When Ba₂NiPt intermetallic (R3m) is calculated with r2SCAN+rVV10, the E_hull is 88 meV/atom, the atomization energy per atom is 4.28 eV atom⁻¹, the DOS at the Fermi level is 0.47 per eV per atom, the unenhanced Sommerfeld coefficient γ is 4.40 mJ/(mol K²), the density is 6.39 g/cm³ and the ΔHf (incl. SOC) is -0.397 eV atom⁻¹.
When Ca3Au9Zn2 (Immm) is calculated with r2SCAN, the E_hull is 39 meV/atom, the atomization energy per atom is 3.41 eV atom⁻¹, the DOS at the Fermi level is 0.34 per eV per atom, the unenhanced Sommerfeld coefficient γ is 11.2 mJ/(mol K²), the density is 11.65 g/cm³ and the ΔHf (incl. SOC) is -0.559 eV atom⁻¹.
When Sr₂Mg₁₂Sn₇ intermetallic (P6̄) is calculated with r2SCAN, the E_hull is 4 meV/atom, the atomization energy per atom is 2.61 eV atom⁻¹, the DOS at the Fermi level is 0.16 per eV per atom, the unenhanced Sommerfeld coefficient γ is 8.2 mJ/(mol K²), the density is 4.03 g/cm³ and the ΔHf (incl. SOC) is -0.374 eV atom⁻¹.
When SrAgGa intermetallic (C2/m) is calculated with r2SCAN, the E_hull is 43 meV/atom, the atomization energy per atom is 2.90 eV atom⁻¹, the DOS at the Fermi level is 0.38 per eV per atom, the unenhanced Sommerfeld coefficient γ is 2.73 mJ/(mol K²) and the density is 5.93 g/cm³.
When Sr₂GaIrO₆ (strontium gallium iridium oxide) (C2/m) is calculated with r2SCAN, the E_hull is 17 meV/atom, the atomization energy per atom is 5.20 eV atom⁻¹, the DOS at the Fermi level is 0.28 per eV per atom, the unenhanced Sommerfeld coefficient γ is 6.5 mJ/(mol K²), the density is 7.43 g/cm³ and the ΔHf (incl. SOC) is -2.159 eV atom⁻¹.
We ran r2SCAN on LaMg11 (I41/amd) and found that its E_hull is 26 meV/atom, its atomization energy per atom is 1.94 eV atom⁻¹, its DOS at the Fermi level is 0.38 per eV per atom, its unenhanced Sommerfeld coefficient γ is 10.9 mJ/(mol K²) and its density is 2.30 g/cm³.
We ran r2SCAN on MnCoRhSb (manganese cobalt rhodium antimonide) (F4̄3m) and found that its E_hull is 49 meV/atom, its atomization energy per atom is 4.31 eV atom⁻¹, its DOS at the Fermi level is 0.19 per eV per atom, its unenhanced Sommerfeld coefficient γ is 1.80 mJ/(mol K²), its density is 9.58 g/cm³ and its ΔHf (incl. SOC) is -0.322 eV atom⁻¹.
We ran r2SCAN on MgNi₃Zn₄ intermetallic (P4/mmm) and found that its E_hull is 67 meV/atom, its atomization energy per atom is 2.88 eV atom⁻¹, its DOS at the Fermi level is 0.42 per eV per atom, its unenhanced Sommerfeld coefficient γ is 7.84 mJ/(mol K²) and its density is 7.58 g/cm³.
We ran r2SCAN on V2Ni8B (Immm) and found that its E_hull is 74 meV/atom, its atomization energy per atom is 4.98 eV atom⁻¹, its DOS at the Fermi level is 0.52 per eV per atom, its unenhanced Sommerfeld coefficient γ is 13.4 mJ/(mol K²) and its density is 8.36 g/cm³.
We ran r2SCAN on Sc₅Pd₄Zn intermetallic (P4/mmm) and found that its E_hull is 3 meV/atom, its atomization energy per atom is 4.61 eV atom⁻¹, its DOS at the Fermi level is 0.70 per eV per atom, its unenhanced Sommerfeld coefficient γ is 16.6 mJ/(mol K²) and its density is 6.61 g/cm³.
We ran r2SCAN on Mg₂MoGa₃ intermetallic (Cmcm) and found that its E_hull is 0.0 meV/atom, its atomization energy per atom is 3.15 eV atom⁻¹, its DOS at the Fermi level is 0.21 per eV per atom, its unenhanced Sommerfeld coefficient γ is 3.00 mJ/(mol K²) and its density is 5.61 g/cm³.
We ran r2SCAN on CoNi3 (R-3m) and found that its E_hull is 16 meV/atom, its atomization energy per atom is 4.67 eV atom⁻¹, its DOS at the Fermi level is 1.03 per eV per atom, its unenhanced Sommerfeld coefficient γ is 9.72 mJ/(mol K²) and its density is 9.25 g/cm³.
When Ti₄InC (titanium indium carbide) (Cmcm) is calculated with r2SCAN, the E_hull is 77 meV/atom, the atomization energy per atom is 5.25 eV atom⁻¹, the DOS at the Fermi level is 0.65 per eV per atom, the unenhanced Sommerfeld coefficient γ is 9.18 mJ/(mol K²) and the density is 5.58 g/cm³.
When FeRh₄Zn₂Ge (iron rhodium zinc germanide) (P4/mmm) is calculated with r2SCAN, the E_hull is 2 meV/atom, the atomization energy per atom is 4.65 eV atom⁻¹, the DOS at the Fermi level is 0.17 per eV per atom, the unenhanced Sommerfeld coefficient γ is 3.28 mJ/(mol K²) and the density is 10.46 g/cm³.
We ran r2SCAN on ScIr₂PdB (scandium iridium palladium boride) (P4/mmm) and found that its E_hull is 109 meV/atom, its atomization energy per atom is 6.41 eV atom⁻¹, its DOS at the Fermi level is 0.13 per eV per atom, its unenhanced Sommerfeld coefficient γ is 1.50 mJ/(mol K²), its density is 12.8 g/cm³ and its ΔHf (incl. SOC) is -0.671 eV atom⁻¹.
When V₆WMo₂ intermetallic (Fmmm) is calculated with r2SCAN, the E_hull is 30 meV/atom, the atomization energy per atom is 5.31 eV atom⁻¹, the DOS at the Fermi level is 1.05 per eV per atom, the unenhanced Sommerfeld coefficient γ is 22.32 mJ/(mol K²), the density is 8.93 g/cm³ and the ΔHf (incl. SOC) is -0.058 eV atom⁻¹.